1. YSc2SiC [P4/mmm]: r²SCAN ρλ along the worst axis 21.4 ×10⁻¹⁶ Ω m²
2. Mg2IrZn [Pmmn]: r²SCAN ρλ along the worst axis 16.7 ×10⁻¹⁶ Ω m²
3. La2ON [R-3m]: r²SCAN ρλ along the worst axis 15.8 ×10⁻¹⁶ Ω m²
4. La2InSb [Cmcm]: r²SCAN+rVV10 ρλ along the worst axis 312 ×10⁻¹⁶ Ω m²
5. RhSi4P4 [P1]: r²SCAN ρλ along the worst axis 30.4 ×10⁻¹⁶ Ω m²
6. TiTaPt2 [P4/mmm]: r²SCAN ρλ along the worst axis 9.12 ×10⁻¹⁶ Ω m², spin polarization P of the electric current 2 %
7. PtSn5Se4 [I4/mmm]: r²SCAN+rVV10 ρλ along the worst axis 55.8 ×10⁻¹⁶ Ω m²
8. La5Ni2Ag [I4/mcm]: r²SCAN ρλ along the worst axis 25.4 ×10⁻¹⁶ Ω m², spin polarization P of the electric current 2 %
9. ScMg2Rh2 [Cmmm]: r²SCAN ρλ along the worst axis 20.7 ×10⁻¹⁶ Ω m²
10. Ca2AuIn7 [P-4m2]: r²SCAN ρλ along the worst axis 83.7 ×10⁻¹⁶ Ω m²
11. BiPd2O4 [P-1]: r²SCAN ρλ along the worst axis 289 ×10⁻¹⁶ Ω m²
12. MgRuBi [P4/nmm]: r²SCAN ρλ along the worst axis 25.0 ×10⁻¹⁶ Ω m²
13. Ag2AuGa [P4/mmm]: r²SCAN ρλ along the worst axis 9.98 ×10⁻¹⁶ Ω m²
14. V2AlC [R-3m]: r²SCAN ρλ along the worst axis 25.3 ×10⁻¹⁶ Ω m²
15. ScPt4In3 [I4/mmm]: r²SCAN ρλ along the worst axis 38.9 ×10⁻¹⁶ Ω m²
16. Ni3Pt4Cu [Pmma]: r²SCAN ρλ along the worst axis 11.1 ×10⁻¹⁶ Ω m², spin polarization P of the electric current 54 %